- Pr2MnN3 in Immm: r2SCAN+rVV10 (remark: 4f moments left out) magnetic moment 0.00 μB/formula unit
- tetragonal BaVSb2 in I4/mmm: PBEsol total magnetic moment per formula unit 0.00 μB
- tetragonal TmCo2Ge2 in I4/mmm: SOGGA (remark: other calculations of this phase find no net moment) total magnetic moment 1.37 μB per formula unit
- orthorhombic Pt6Co5Si in Cmmm: PBEsol (remark: another spin order may be lower) total spin moment per formula unit 10.70 μB
- tetragonal MoCrRu4ZnAl in P4/mmm: PBEsol total magnetic moment 0.00 μB/formula unit
- tetragonal ThCoAl2Ge in I4mm: r2SCAN total spin moment 0.00 μB per formula unit
- trigonal Ti2Te3 in P-3m1: r2SCAN+rVV10 (remark: the magnetic order is undecided) net magnetic moment per formula unit 0.00 μB
- trigonal BaI2 in P-3m1: r2SCAN+rVV10 total spin moment per formula unit 0.00 μB
- monoclinic MgCoAs2O7 in P2_1/c: r2SCAN+U total spin moment per formula unit 0.00 μB
- tetragonal EuOBr in P4/nmm: r2SCAN (remark: the magnetic order is undecided) net magnetic moment 6.0 μB/formula unit
- monoclinic Ag2Co2TeO6 in C2/m: PBEsol (remark: another spin order may be lower) total spin moment 6.01 μB/formula unit
- monoclinic Fe2S3N in Pm: r2SCAN+rVV10 (remark: another spin order may be lower) total spin moment 0.97 μB per formula unit